DFT results

When Sc2CSb (P6_3/mmc) is calculated with a learned potential, quasi-harmonic to first order, on a structure that the potential relaxed and DFT didn't, the linear thermal expansion coefficient αc at room temperature calculated with a machine learning interatomic potential is 10.9 10⁻⁶/K.
When HfCu2Si2 (I4/mmm) is calculated with PET-OMAD, quasi-harmonic to first order, on a structure that the potential relaxed and DFT didn't, the linear thermal expansion coefficient αc at room temperature calculated with a machine learning interatomic potential is 14.7 10⁻⁶/K.
When LuMn2B6 (Immm) is calculated with a learned potential, quasi-harmonic to first order, on a structure that the potential relaxed and DFT didn't, the linear thermal expansion coefficient αc at room temperature calculated with a machine learning interatomic potential is 3.3 10⁻⁶/K.
When Li5Pd6P6 (Im-3m) is calculated with a learned potential, quasi-harmonic to first order, on a structure that the potential relaxed and DFT didn't, the linear thermal expansion coefficient αc at room temperature calculated with a machine learning interatomic potential is 15.9 10⁻⁶/K.
When Zr5Ga3H (P63/mcm) is calculated with a learned potential, quasi-harmonic to first order, on a structure that the potential relaxed and DFT didn't, the linear thermal expansion coefficient αc at room temperature calculated with a machine learning interatomic potential is 14.3 10⁻⁶/K.
When Mg2Ir5ZnB2 (P4/mbm) is calculated with a learned potential, quasi-harmonic to first order, on a structure that the potential relaxed and DFT didn't, the linear thermal expansion coefficient αc at room temperature calculated with a machine learning interatomic potential is 7.5 10⁻⁶/K.
When BaSrPt (R3m) is calculated with a learned potential, quasi-harmonic to first order, on a structure that the potential relaxed and DFT didn't, the linear thermal expansion coefficient αc at room temperature calculated with a machine learning interatomic potential is 12.0 10⁻⁶/K.
We ran a learned potential, quasi-harmonic to first order, on a structure that the potential relaxed and DFT didn't on PrPd2Hg4In3 (I4/mmm) and found that its linear thermal expansion coefficient αc at room temperature calculated with a machine learning interatomic potential is 11.4 10⁻⁶/K.
When La5Ru3Al2 (I2_13) is calculated with a learned potential, quasi-harmonic to first order, on a structure that the potential relaxed and DFT didn't, the linear thermal expansion coefficient αc at room temperature calculated with a machine learning interatomic potential is 9.2 10⁻⁶/K.
When Mg2Ir4PdSiB2 (P4/mbm) is calculated with a learned potential, quasi-harmonic to first order, on a structure that the potential relaxed and DFT didn't, the linear thermal expansion coefficient αc at room temperature calculated with a machine learning interatomic potential is 8.6 10⁻⁶/K.
We ran a learned potential, quasi-harmonic to first order, on a structure that the potential relaxed and DFT didn't on Ti3Mo2Ga3H (P6_3/mcm) and found that its linear thermal expansion coefficient αc at room temperature calculated with a machine learning interatomic potential is 12.7 10⁻⁶/K.
When LiNi2CrO4 (I4/mmm) is calculated with a learned potential, quasi-harmonic to first order, on a structure that the potential relaxed and DFT didn't, the linear thermal expansion coefficient αc at room temperature calculated with a machine learning interatomic potential is 14.3 10⁻⁶/K.